ScCu3Zn2 (space group P63/mmc) by r²SCAN -> interband ε2 (3 eV) 9.6, interband ε2 (5 eV) 6.2
Ag2Pd2Sr7 (space group Imm2) by r²SCAN (remark: metallic, and in good metals electrons carry most of the heat) -> bulk over shear modulus 2.37, longitudinal sound speed 2.98 km/s, transverse sound speed 1.55 km/s, mean sound speed 1.73 km/s, Debye temperature 158 K, minimum lattice thermal conductivity 0.32 W/(m K)
AgTlSbTe3 (space group P21/m) by r2SCAN+rVV10 -> states at Fermi level with spin-orbit coupling 0.42 per eV per atom
Ta3SBr7 (space group Cm), at 300 K by r2SCAN+rVV10 -> lattice thermal conductivity within one 100 nm grain (a) 3.5 W/(m K), lattice thermal conductivity within one 100 nm grain (b) 3.5 W/(m K), lattice thermal conductivity within one 100 nm grain (c) 2.0 W/(m K)
V2O3F (space group Amm2) by r2SCAN+U -> volume 10.6 Å³/atom
Ni2Te3O8 (space group C2/c) by HSE06 -> calculated least direct gap 4.40 eV
RuMgY2 (space group P4/mmm) by r²SCAN (remark: metallic, and in good metals electrons carry most of the heat) -> electronic thermal conductivity by Wiedemann Franz at 300 K 36 W/(m K), bulk over shear modulus 2.02, longitudinal sound speed 4.30 km/s, transverse sound speed 2.35 km/s, mean sound speed 2.62 km/s, Debye temperature 269 K, minimum lattice thermal conductivity 0.60 W/(m K)
1L-WSSe/1L-HfSeS by r2SCAN+rVV10 with HSE06 band edges -> electron barrier from the lower sheet into the upper 1.39 eV
melt-quenched amorphous Si0.59Zn0.26B0.15O1.665 by r²SCAN (remark: a learned potential made the glass) -> static dielectric constant 5.181
Al2CaBa2P4 (space group C2/m) by r2SCAN+rVV10 -> elastic constant (C46) 3.4 GPa
HfAgSi2O7 (space group C2) by r²SCAN -> energy above hull 63 meV/atom, cohesive energy 6.17 eV/atom, density 5.61 g/cm³, formation energy with spin-orbit coupling -2.672 eV/atom
Al8Zr3Y (space group P3m1) by MACE-MPA-0 (machine-learned potential) -> elastic constant C44 70.79 GPa, Poisson's ratio (Hill average) 0.237
InPd14Nb (space group P4/mmm) by r²SCAN -> states at the Fermi level per eV per atom of its element (Nb 4d) 0.85, states at the Fermi level per eV per atom of its element (Pd 4d) 0.76, states at the Fermi level per eV per atom of its element (In 5s) 0.097, states at the Fermi level per eV per atom of its element (In 5p) 0.36
Sn2Be2AsP3 (space group C2), Li_Be defect by a hydrogen-like model (on r2SCAN's band mass) (remark: a hydrogen-like estimate) -> defect's deepest level, from the nearer band edge 0.03 eV, dopant acceptor level above the valence-band top 0.03 eV
PtRh2Mg3 (space group P-3m1) by r²SCAN (remark: metallic, and in good metals electrons carry most of the heat) -> bulk over shear modulus 1.94, longitudinal sound speed 5.04 km/s, transverse sound speed 2.78 km/s, mean sound speed 3.10 km/s, Debye temperature 375 K, minimum lattice thermal conductivity 0.97 W/(m K)
Pt4Si (space group P4/nmm) by PBEsol+SOC -> plasma energy 4.7 eV, root mean square Fermi speed 0.56 ×10⁶ m/s, states of both spins at Fermi level 0.41 per eV per atom, electron phonon coupling lambda 0.22, transport electron phonon coupling 0.23, phonon energy below which half of the transport coupling lies 12 meV